Calculated properties

| Crystal | System | Method | Remark | Polaron stabilization energy [eV] |
|---|---|---|---|---|
| chalcopyrite ZnSiSb2 | self-trapped hole polaron | r2SCAN+rVV10 | no self-trapped carrier was found | 0.00 |